Calculated properties

Formula, Space group, Theory, Film's extinction coefficient k at 365 nm, Film's refractive index n at 365 nm
Zr₂ZnN, Cmcm, "r2SCAN, with independent particles", 2.37, 2.10
CrTiTaO₆, P4̄2₁m, "r2SCAN+U with the gap of HSE06, with independent particles", 0.04, 2.60
Ge₃TeSe₂, P3m1, "r2SCAN+rVV10 with the gap of HSE06, with independent particles", 3.84, 2.58
Ca₃Mg₂Al₄Si₄P₂, C2/m, "r2SCAN with the gap of HSE06, with independent particles", 2.43, 3.97
LiSrSb₂, Pnma, "r2SCAN+rVV10, with independent particles", 1.99, 2.72
Tm₃Ni₂Hg₂, Cmmm, "r2SCAN+rVV10, with independent particles", 2.57, 2.08
Mn3V2O8, Cmce, "r2SCAN+U with the gap of HSE06, with independent particles", 0.41, 2.93